Q: What does PET-OMAD-S (machine-learned potential) give for tetragonal PbSi$_{5}$Ge$_{6}$ in P-4m2, #115?
A: The cell volume V (12 atoms) is 272.3 Å³ and the volume per atom is 22.69 Å³.

Task: estimate the r2SCAN+D3(BJ) result for Hf3SSe4Te in P3m1.
Answer: volume of the unit cell 230.3 Å³ and number of atoms in the cell 9

Q: What does DFT (PBEsol) give for hexagonal LaMg$_{2}$Al$_{3}$ in P6/mmm, #191?
A: The unit cell volume is 129.0 Å³ and the number of formula units Z is 1.

Task: estimate the SCAN+rVV10 result for ZrNiCuIn in F-43m.
Answer: unit cell volume (16 atoms) 247.7 Å³

Task: estimate the PET-OMat-S (machine-learned potential) result for spinel FeCr2S4 in Fd-3m.
Answer: unit cell volume (56 atoms) 992.2 Å³

Q: What does DFT (PBEsol) give for tetragonal Y$_{3}$Mg$_{2}$In in P4/mmm, #123?
A: The cell volume is 157.0 Å³ and the number of atoms in the cell is 6.

Task: estimate the HSEsol result for tetragonal Ir$_{2}$PtNiAl$_{2}$ in P4mm, #99.
Answer: cell volume V 77.53 Å³ and number of formula units Z 1

Task: estimate the DFT-LDA result for monoclinic niobium(IV) chloride in C2/m, #12.
Answer: unit-cell volume 425.2 Å³ and number of atoms in the cell 20

Task: estimate the PBE+D3 result for trigonal bismuth monotelluride in P-3m1, #164.
Answer: volume of the conventional unit cell (12 atoms) 417.9 Å³

Task: estimate the bond-order (force field) result for monoclinic Cd$_{2}$SeTe in Cm, #8.
Answer: unit-cell volume (16 atoms) 490.0 Å³ and volume per atom 30.62 Å³

Q: What does MACE-MPA-0 (machine-learned potential) give for rhombohedral K$_{2}$RbBiF$_{6}$ in R3, #146?
A: The cell volume V (hexagonal axes, 30 atoms) is 678.5 Å³.

Q: What does DFT (r2SCAN) give for hexagonal chromous sulfide in P6$_{3}$/mmc, #194?
A: The conventional cell volume is 63.88 Å³ and the number of atoms in the cell is 4.

Q: What does DFT (PBEsol) give for AlInP2 in P-4m2?
A: The volume of the unit cell is 90.94 Å³ and the number of formula units Z is 1.

Q: What does r2SCAN+rVV10 give for YMoB4 in Pbam?
A: The unit-cell volume is 253.0 Å³ and the number of formula units Z is 4.

Q: What does r2SCAN+D3(BJ) give for MgNb2O6 in Amm2?
A: The volume of the conventional unit cell is 302.6 Å³ and the number of formula units Z is 2.

Q: What does DFT (PBEsol) give for tetragonal Ca$_{5}$Pt$_{2}$Sn in I4/mcm, #140?
A: The unit cell volume (32 atoms) is 856.7 Å³ and the volume per atom is 26.77 Å³.

Task: estimate the hybrid DFT (HSE06) result for orthorhombic ZrTiCo$_{2}$Si$_{2}$ in Imma, #74.
Answer: cell volume V 333.6 Å³ and number of atoms in the cell 24

Task: estimate the DFT (r2SCAN) result for tetragonal YCu$_{2}$AlGa in I4mm, #107.
Answer: conventional cell volume 170.9 Å³ and number of formula units Z 2

Q: What does DFT (PBEsol) give for hexagonal MoTe in P6$_{3}$/m, #176?
A: The conventional cell volume (12 atoms) is 316.3 Å³ and the volume per atom is 26.36 Å³.

Q: What does DFT-LDA give for tetragonal LiCuGa$_{2}$Se$_{4}$ in I-42m, #121?
A: The cell volume V (Z = 2) is 342.7 Å³ and the volume per atom is 21.42 Å³.

Task: estimate the hybrid DFT (HSE06) result for monoclinic Pb$_{6}$Se$_{3}$TeS$_{2}$ in C2/m, #12.
Answer: conventional cell volume 703.4 Å³ and number of atoms in the cell 24

Task: estimate the DFT-LDA result for stishovite (silicon(IV) oxide) in P4$_{2}$/mnm, #136.
Answer: conventional cell volume 46.10 Å³ and number of formula units Z 2

Task: estimate the GFN1-xTB (tight binding) result for orthorhombic In$_{4}$NP$_{3}$ in Amm2, #38.
Answer: cell volume V (16 atoms) 389.5 Å³

Task: estimate the DFT (r2SCAN) result for monoclinic LiFe$_{6}$PdN$_{2}$ in Cm, #8.
Answer: volume of the conventional unit cell (Z = 4) 444.0 Å³